Computed values

crystal & symmetry & system & functional & result & experimental value \\
\hline
Y$_2$RuIrGa & Imm2 & - & r2SCAN & intraband plasma frequency 3.59 eV; RMS Fermi velocity 4.43 ×10⁵ m/s; resistivity–mean free path product (ρλ) 17.8 ×10⁻¹⁶ Ω m²; lowest Drude plasma frequency 2.91 eV; maximum plasma frequency 4.60 eV; ρλ product along the best axis 11.1 ×10⁻¹⁶ Ω m² & - \\
C$_{16}$H$_9$N$_3$O$_2$ & Cc & - & r2SCAN+rVV10 & VB1–VB2 splitting 0.00 eV & - \\
Ca6Al7 & R-3m & - & r2SCAN & Al–Al nearest-neighbor distance 2.87 Å; Ca–Ca nearest-neighbor distance 3.18 Å & - \\
HfZr$_3$Fe$_4$ & P4/mmm & - & r2SCAN & nearest-neighbour Hf–Fe distance 2.73 Å; nearest-neighbour Zr–Fe distance 2.75 Å & - \\
Ti$_2$W$_3$Si$_4$ & P2$_1$/c & - & r2SCAN & DOS at the Fermi level (SOC included) 0.58 per eV per atom; E$_{coh}$ with spin-orbit coupling 6.04 eV per atom & - \\
ErV$_2$Ga$_4$ & I4/mmm & - & r2SCAN & elastic shear modulus 74.4 GPa; Young's modulus of elasticity 180 GPa; lateral contraction ratio ν 0.21; D$_{calc}$ 7.96 g/cm^3; incompressibility K 104 GPa; A$_U$ 0.27 & - \\
rocksalt tin telluride & Fm$\bar{3}$m & - & PBEsol & VRH shear modulus G 32.08 GPa; Young's modulus (Voigt–Reuss–Hill average) 78.89 GPa; C11 142.1 GPa; C12 1.88 GPa; C44 17.84 GPa; Poisson's ratio (Voigt–Reuss–Hill average) 0.230 & shear modulus = 19.7 GPa (ultrasonic pulse echo), Young's modulus = 51.2 GPa (ultrasonic pulse echo), C11 = 112.5 GPa (298 K), C12 = 7.5 GPa (298 K), C44 = 11.72 GPa (298 K), Poisson's ratio = 0.3 (ultrasonic pulse echo) \\
C$_2$H$_{16}$B$_9$N & P2$_1$ & - & r2SCAN+rVV10 & nitrogen 2p occupation number per atom 3.6; barycentre of the filled part of the N 2p band referenced to the valence band edge E$_v$ -6.08 eV & - \\
BiB$_2$O$_4$F & P3$_2$ & V$_{\mathrm{Bi}}$ defect & DD-RSH-CAM & transition level (1-/3-) above E$_v$ 3.04 eV; transition level (1-/3-) below E$_c$ 4.36 eV & - \\
HfZr$_3$CN$_3$ & Pm$\bar{3}$m & - & PET-OMAD-S (machine-learned potential) & VRH shear modulus G 146.4 GPa; Young's modulus (Voigt–Reuss–Hill average) 363.9 GPa; C11 518.4 GPa; C12 94.64 GPa; C44 113.8 GPa; Poisson's ratio (Voigt–Reuss–Hill average) 0.243 & - \\
NdMg$_2$Ga$_4$ & Immm & - & r2SCAN & average vacancy-set energy 1.45 eV & - \\
P4/nmm tin monoxide (001) on P4$_3$2$_1$2 copper(I) sulfide (101) & - & - & r2SCAN+rVV10 & interfacial work of separation 0.532 J/m2; d$_{min}$ (film–substrate) 2.50 Å; interface dipole -1.22 eV & - \\